Calculated properties

DFT-r2SCAN gives As on N's site next to Cd on Ga's site in wurtzite GaN (space group P63mc) (remark: As_N–Cd_Ga can rearrange into a lower defect) a binding energy of the complex (As_N^{1+} + Cd_Ga^{0} -> (As_N–Cd_Ga)^{1+}, energy cost of separating the pair) of 0.77 eV, a binding energy of the complex (As_N^{0} + Cd_Ga^{0} -> (As_N–Cd_Ga)^{0}, energy cost of separating the pair) of 0.66 eV and a binding energy of the complex (As_N^{0} + Cd_Ga^{1-} -> (As_N–Cd_Ga)^{1-}, energy cost of separating the pair) of -0.20 eV.